1. GeAs4 (R-3m, No. 166): G0W0 from r2SCAN inelastic lifetime τ of 2 eV electrons in the G0W0 approximation 10.4 fs, G₀W₀ IMFP for 2 eV electrons 14.0 nm, G₀W₀ IMFP for 5 eV electrons 3.2 nm, quasihole lifetime at 2 eV from one-shot GW 7.2 fs, G0W0 hole inelastic mean free path at 2 eV 8.6 nm
2. Sn4As3 (R-3m, No. 166): G0W0 from r2SCAN inelastic lifetime τ of 2 eV electrons in the G0W0 approximation 11.8 fs, G₀W₀ IMFP for 2 eV electrons 16.0 nm, G₀W₀ IMFP for 5 eV electrons 2.4 nm, quasihole lifetime at 2 eV from one-shot GW 11.2 fs, G0W0 hole inelastic mean free path at 2 eV 8.8 nm